Formula & Symmetry & Functional & Remark & Hole conductivity effective mass (directional harmonic mean) [mₑ] \\
\hline
marcasite-type FeP2 & Pnnm & DFT (PBEsol) & doubtful & 3.288 \\